DFT results

Li3Ca3Bi2Sb in P-62m by r2SCAN+rVV10 shifted to the HSE06 gap → computed excess of the optical onset over the energy gap 0.10 eV, threshold energy for direct absorption of 10 per micrometer 2.38 eV, direct-transition absorption coefficient α(589 nm) 2.2 per μm, ideal PCE at 0.5 μm absorber thickness (direct transitions only) 27.4 %
CH3NH3SnI3 in Pm by r2SCAN shifted to the HSE06 gap with spin–orbit coupling → computed excess of the optical onset over the energy gap 0.01 eV, threshold energy for direct absorption of 10 per micrometer 1.61 eV, direct-transition absorption coefficient α(589 nm) 23 per μm, ideal PCE at 0.5 μm absorber thickness (direct transitions only) 11.8 %
VAg3Cl2F6 in C2/m by r2SCAN shifted to the HSE06 gap → computed excess of the optical onset over the energy gap 0.07 eV, threshold energy for direct absorption of 10 per micrometer 1.53 eV, direct-transition absorption coefficient α(589 nm) 19 per μm, ideal PCE at 0.5 μm absorber thickness (direct transitions only) 29.7 %
SrAg2CoF8 in P1 by r2SCAN+U shifted to the HSE06 gap → computed excess of the optical onset over the energy gap 0.02 eV, threshold energy for direct absorption of 10 per micrometer 2.22 eV, direct-transition absorption coefficient α(589 nm) 0.00 per μm, ideal PCE at 0.5 μm absorber thickness (direct transitions only) 18.6 %
BaLa2S4 in Pnma by r2SCAN+rVV10 shifted to the HSE06 gap → computed excess of the optical onset over the energy gap 0.54 eV, threshold energy for direct absorption of 10 per micrometer 3.71 eV, direct-transition absorption coefficient α(589 nm) 0.00 per μm, ideal PCE at 0.5 μm absorber thickness (direct transitions only) 2.5 %
La2RbBr6 in C2/m by r2SCAN+rVV10 shifted to the HSE06 gap → computed excess of the optical onset over the energy gap 0.24 eV, threshold energy for direct absorption of 10 per micrometer 0.91 eV, direct-transition absorption coefficient α(589 nm) 3.1 per μm, ideal PCE at 0.5 μm absorber thickness (direct transitions only) 17.9 %
CeAgKCl6 in P-31c by r2SCAN+rVV10 shifted to the HSE06 gap → computed excess of the optical onset over the energy gap 0.11 eV, threshold energy for direct absorption of 10 per micrometer 2.24 eV, direct-transition absorption coefficient α(589 nm) 0.56 per μm, ideal PCE at 0.5 μm absorber thickness (direct transitions only) 12.7 %
CeLa3K3Se8 in R-3m by r2SCAN+rVV10 shifted to the HSE06 gap → computed excess of the optical onset over the energy gap 0.24 eV, threshold energy for direct absorption of 10 per micrometer 2.68 eV, direct-transition absorption coefficient α(589 nm) 0.00 per μm, ideal PCE at 0.5 μm absorber thickness (direct transitions only) 13.5 %